Within r2SCAN+U, B₂CrO₆Pu [R3̄, no. 148] is found to have a first-neighbor distance r(B–O) of 1.38 Å, a first-neighbor distance r(Cr–O) of 2.00 Å and a first-neighbor distance r(Pu–O) of 2.40 Å. CaI₈In₂ [C2/m, no. 12] was studied in r2SCAN+rVV10, where its first-neighbor distance r(In–I) equals 2.69 Å and its first-neighbor distance r(Ca–I) equals 3.12 Å. In₃La₂Si [Pmm2, no. 25] was studied in r²SCAN, where its first-neighbor distance r(In–Si) equals 2.59 Å, its nearest-neighbour In–In distance equals 2.71 Å, its first-neighbor distance r(La–In) equals 3.36 Å and its first-neighbor distance r(La–Si) equals 3.37 Å. MgMn₄O₈ [C2/m, no. 12] was studied in r2SCAN+U, where its first-neighbor distance r(Mn–O) equals 1.87 Å and its first-neighbor distance r(Mg–O) equals 1.95 Å. Ca₃Cu₇Ga₂ [R3̄m, no. 166] was studied in r²SCAN, where its first-neighbor distance r(Cu–Ga) equals 2.50 Å, its nearest-neighbour Cu–Cu distance equals 2.58 Å, its first-neighbor distance r(Ca–Cu) equals 3.03 Å and its first-neighbor distance r(Ca–Ga) equals 3.04 Å. Ca6Ag2NS [P21/c] was studied in r2SCAN+rVV10, where its first-neighbor distance r(Ca–N) equals 2.41 Å, its first-neighbor distance r(Ca–S) equals 2.74 Å and its first-neighbor distance r(Ca–Ag) equals 3.11 Å. Within r²SCAN, Ga₄Y₃Zn₄ [Immm, no. 71] is found to have a first-neighbor distance r(Zn–Ga) of 2.51 Å, a first-neighbor distance r(Y–Ga) of 3.02 Å and a first-neighbor distance r(Y–Zn) of 3.06 Å. RbHgCl3 [C2/m] was studied in r2SCAN+rVV10, where its first-neighbor distance r(Hg–Cl) equals 2.43 Å and its first-neighbor distance r(Rb–Cl) equals 3.23 Å. Within r²SCAN, La6Ge3N2 [I4/mmm] is found to have a first-neighbor distance r(La–N) of 2.33 Å and a first-neighbor distance r(La–Ge) of 3.19 Å. In₃Nb₁₂Ti [Pmmm, no. 47] was studied in r²SCAN, where its nearest-neighbour Nb–Nb distance equals 2.54 Å, its first-neighbor distance r(Ti–Nb) equals 2.90 Å and its first-neighbor distance r(Nb–In) equals 2.95 Å. SrLa [P4/nmm] was studied in r²SCAN, where its nearest-neighbour La–La distance equals 3.68 Å and its nearest-neighbour Sr–Sr distance equals 4.01 Å. Within r²SCAN, YPdGe [Imm2] is found to have a first-neighbor distance r(Pd–Ge) of 2.54 Å, a first-neighbor distance r(Y–Pd) of 2.96 Å and a first-neighbor distance r(Y–Ge) of 3.00 Å. InMn₂Se₆Tl₂ [C2/m, no. 12] was studied in r2SCAN+rVV10, where its first-neighbor distance r(Mn–Se) equals 2.55 Å, its first-neighbor distance r(In–Se) equals 2.75 Å and its first-neighbor distance r(Tl–Se) equals 3.14 Å. Within r2SCAN+rVV10, C₁₄H₃₂N₂O₈P₂ [P1̄, no. 2] is found to have a first-neighbor distance r(H–N) of 1.01 Å, a first-neighbor distance r(C–H) of 1.10 Å, a first-neighbor distance r(C–O) of 1.23 Å and a first-neighbor distance r(H–P) of 1.42 Å. YScMgAg [P4mm] was studied in r²SCAN, where its first-neighbor distance r(Sc–Ag) equals 2.96 Å, its first-neighbor distance r(Sc–Mg) equals 3.10 Å and its first-neighbor distance r(Y–Ag) equals 3.17 Å. Within r²SCAN, CoSn₈ [P6̄2m, no. 189] is found to have a first-neighbor distance r(Co–Sn) of 2.73 Å and a nearest-neighbour Sn–Sn distance of 3.18 Å. AgBaCuS₂ [Cmme, no. 67] was studied in r²SCAN, where its first-neighbor distance r(Cu–S) equals 2.17 Å, its first-neighbor distance r(Ag–S) equals 2.67 Å and its first-neighbor distance r(Ba–S) equals 3.19 Å. Within r2SCAN+rVV10, Ba2GeTeSe5 [Cmc21] is found to have a first-neighbor distance r(Ge–Se) of 2.41 Å, a first-neighbor distance r(Te–Se) of 2.58 Å and a first-neighbor distance r(Ba–Se) of 3.28 Å. Within r2SCAN+rVV10, BrH₂Pm [P3̄m1, no. 164] is found to have a first-neighbor distance r(Pm–H) of 2.25 Å and a first-neighbor distance r(Pm–Br) of 2.98 Å. Within r²SCAN, AsAuMg [P6₃/mmc, no. 194] is found to have a first-neighbor distance r(Au–As) of 2.51 Å and a first-neighbor distance r(Mg–Au) of 3.10 Å. Within r2SCAN+rVV10, chalcopyrite CuGaTe₂ [I4̄2d, no. 122] is found to have a first-neighbor distance r(Cu–Te) of 2.55 Å and a first-neighbor distance r(Ga–Te) of 2.64 Å. Within r²SCAN, LiNpS2 [I41/amd] is found to have a first-neighbor distance r(Li–S) of 2.79 Å and a first-neighbor distance r(Np–S) of 2.79 Å. perovskite YTiO3 [Pnma] was studied in r2SCAN+U, where its first-neighbor distance r(Ti–O) equals 2.03 Å and its first-neighbor distance r(Y–O) equals 2.23 Å. Within r²SCAN, CN₂Zn [R3̄m, no. 166] is found to have a first-neighbor distance r(C–N) of 1.23 Å and a first-neighbor distance r(Zn–N) of 2.17 Å. BaMg2P2 [P-3m1] was studied in r2SCAN+rVV10, where its first-neighbor distance r(Mg–P) equals 2.62 Å and its first-neighbor distance r(Ba–P) equals 3.27 Å. CrTiTaO6 [P-31c] was studied in r2SCAN+U, where its first-neighbor distance r(Ti–O) equals 1.96 Å, its first-neighbor distance r(Ta–O) equals 1.98 Å and its first-neighbor distance r(Cr–O) equals 2.04 Å. Au₂CsRbSe₂ [Amm2, no. 38] was studied in r2SCAN+rVV10, where its first-neighbor distance r(Au–Se) equals 2.43 Å, its first-neighbor distance r(Rb–Se) equals 3.51 Å and its first-neighbor distance r(Cs–Se) equals 3.53 Å. Cs₃La₂PuS₆ [C2/m, no. 12] was studied in r2SCAN+rVV10, where its first-neighbor distance r(Pu–S) equals 2.84 Å, its first-neighbor distance r(La–S) equals 2.91 Å and its first-neighbor distance r(Cs–S) equals 3.49 Å. Within r2SCAN+rVV10, Br₈Np₂O [Immm, no. 71] is found to have a first-neighbor distance r(Np–O) of 2.03 Å and a first-neighbor distance r(Np–Br) of 2.63 Å. Within r2SCAN+rVV10, Ca2Bi10O17 [Cm] is found to have a first-neighbor distance r(Bi–O) of 2.01 Å and a first-neighbor distance r(Ca–O) of 2.34 Å. Within r2SCAN+U, NiSnF6 [R-3] is found to have a first-neighbor distance r(Sn–F) of 1.97 Å and a first-neighbor distance r(Ni–F) of 2.00 Å. Au₅InPd₂ [Pbam, no. 55] was studied in r²SCAN, where its first-neighbor distance r(Pd–In) equals 2.81 Å and its nearest-neighbour Au–Au distance equals 2.86 Å.